First-principles data

## ZrSeS (P2/m)
r2SCAN+rVV10 results
formation energy: -1.61 eV per atom

## B12 La3 Ni2 Si2 (I4/mmm)
r2SCAN results
formation energy: -0.65 eV per atom

## Bi5 Cs1 S8 (C2/m)
r2SCAN+rVV10 results
formation energy: -0.58 eV per atom

## KFeSi2O6 (Fdd2)
r2SCAN+U results
formation energy: -2.60 eV per atom

## Sr5Mg6Hg4P10 (C2/m)
r2SCAN results
formation energy: -0.90 eV per atom

## Br1 O1 V1 (R-3)
PBE results
formation energy: -1.50 eV per atom

## Al1 Pt4 Si1 (P31m)
r2SCAN results
formation energy: -0.71 eV per atom

## Sr2SbI (R-3m)
r2SCAN+rVV10 results
formation energy: -1.58 eV per atom

## Na2 Nb4 O11 (Cmm2)
LDA results
formation energy: -2.86 eV per atom

## F3 Ni5 O9 V2 (P1)
r2SCAN+rVV10 results
formation energy: -1.95 eV per atom

## La2 Na1 O6 Ta1 (R-3)
r2SCANh results
formation energy: -3.33 eV per atom

## Al1 Mo2 Re1 Si5 (I4mm)
r2SCAN results
formation energy: -0.48 eV per atom

## Pd3 Ru1 (Pm-3m)
PBE results
formation energy: 0.20 eV per atom

## H3 Li1 O2 Sc2 (R3m)
r2SCAN results
formation energy: -1.81 eV per atom

## Mn3Nb6O11 (P-3m1)
r2SCAN+U results
formation energy: -2.46 eV per atom

## B2 O7 Si2 (Cm)
r2SCAN results
formation energy: -2.77 eV per atom

## Bi1 O1 S2 Sb1 (P4/nmm)
r2SCAN+rVV10 results
formation energy: -0.73 eV per atom

## Mg1 Mo1 O6 Sr2 (I4/m)
r2SCAN results
formation energy: -2.90 eV per atom

## Ga1 N1 Ni3 (Pm-3m)
r2SCAN results
formation energy: -0.17 eV per atom

## Bi1 Na1 O6 Pb2 (R3)
r2SCAN results
formation energy: -1.19 eV per atom

## MgAu2Ga (P63/mmc)
r2SCAN results
formation energy: -0.44 eV per atom

## Ba1 Rh6 Sb4 (P-6m2)
r2SCAN results
formation energy: -0.56 eV per atom

## Co1 Os1 W4 (I422)
r2SCAN results
formation energy: 0.21 eV per atom

## F4 Rb2 Zn1 (Pbam)
r2SCAN+rVV10 results
formation energy: -2.80 eV per atom

## Rb2CuCoCl6 (I4/mmm)
r2SCAN+rVV10 results
formation energy: -1.51 eV per atom

## cubic CsCaBr3
SCAN results
formation energy: -2.36 eV per atom

## Eu1 Mg1 Pb1 (Pnma)
r2SCAN results
formation energy: -0.59 eV per atom

## Cd1 Cs1 Cu1 Se2 (Cccm)
r2SCAN+rVV10 results
formation energy: -0.82 eV per atom

## Cs2PbSnF6 (R3)
r2SCAN+rVV10 results
formation energy: -2.71 eV per atom

## Co1 Cu2 Mo1 (P4mm)
PBEsol results
formation energy: 0.14 eV per atom

## Pd1 S6 Ta2 (C2/m)
rev-vdW-DF2 results
formation energy: -0.89 eV per atom

## Bi2 S1 Sb2 Te2 (R-3m)
rev-vdW-DF2 results
formation energy: -0.21 eV per atom